Calculated properties

Ba₂As₂TeO₉ (space group P1̄, triclinic)
functional: r2SCAN
optical permittivity ε_opt: 3.26
ε0 − ε∞: 8.89
real part of the refractive index: 1.80
double refraction: 0.128
below-bandgap Fresnel reflectance: 0.082
αe: 23.7 Å³ per formula unit